Fe2CoMn3Ni2 in R3m, #160 by PBEsol (remark: doubtful) -> cell volume V (hexagonal axes, Z = 3) 246.7 Å³, volume per atom 10.28 Å³
wurtzite mercury selenide by PET-OMAD-S (machine-learned potential) -> cell volume V (4 atoms) 115.3 Å³
Cu15Si4 in I-43d by r²SCAN -> cell volume V (Z = 4) 888.4 Å³
Li2PtTe in P63/mmc, #194 by r2SCAN+rVV10 -> cell volume V 147.5 Å³, number of atoms in the cell 8